G₀W₀@r2SCAN run on TlSbAsO6 in P312 finished: quasiparticle band narrowing at the Fermi energy (G₀W₀ on top of r²SCAN) = -5 %, G0W0 occupied bandwidth (r2SCAN starting point) = 9.93 eV, Z(EF) from r2SCAN-based G0W0 = 0.57